First-principles data

Formula; Space group; System; Theory; CBM depth below vacuum [eV]
Sr2MnSb2; Pnma; (101) surface, terminated by 2 Sr, with 2 Mn, 2 Sr, Sb, 2 Sb, 2 Sr, 2 Sb, Sr2Sb2, SrSb2 and MnSb3 beneath, from the bulk band edges; r2SCAN+rVV10; 1.97
CuSnIrS4; Imma; (103) surface, Cu-terminated, with 2 S beneath, from the bulk band edges; r2SCAN; 4.62
Hf3Ni4Sb4; I-42m; (001) surface, terminated by half a plane of Ni, with Sb beneath, from the bulk band edges; r2SCAN; 3.55
Cs3W2Cl9; P6_3/mmc; (10-11) surface, Cl-terminated, with Cs beneath, from the bulk band edges; r2SCAN+U+rVV10; 1.71
C30H28CuN8O6S2; P-1; (1-11) surface, terminated by H (out of C2H2), with H (out of CH), O, half a plane of C4H6, H, C (out of CH), H, H2N, C2H (out of C2H2) and C beneath, from the bulk band edges; r2SCAN+rVV10; 4.10
K2TlCl3; Immm; (001) surface, d_slab = 13.3 Å; r2SCAN; 0.94
Ca10Al6Ge9; R-3m; (01-12) surface, ending in Al over Ge, from the bulk band edges; HSE06; 3.24
LaY3O6; C2; (001) surface, YO2-terminated, with YO beneath, from the bulk band edges; HSE06; 0.43
ordered Cd0.25Hg0.75Te; R3m; (11-20) surface, d_slab = 4.6 Å; HSE06; 3.42
Ga4GeSb2Te; I-42m; (001) surface, terminated by half a plane of Sb, with 2 Ga beneath, from the bulk band edges; HSE06; 4.06
Ba4HfO6; R-3c; (01-12) surface, terminated by half a plane of Ba, with O beneath, from the bulk band edges; HSE06; -1.88
Cd2Hg2ZnS5; Cm; (010) surface, 6.1 Å film; r2SCAN; 4.22